First-principles data

Formula; Symmetry; Theory; Result
L21 InAu2Yb; -; r2SCAN; "nearest neighbours (Au–In) 3.01 Å; nearest neighbours (Yb–Au) 3.01 Å"
Mo4V3Ti2; P-3m1; r2SCAN; "nearest neighbours (V–Mo) 2.52 Å; nearest neighbours (Mo–Mo) 2.54 Å; nearest neighbours (Ti–Mo) 2.65 Å"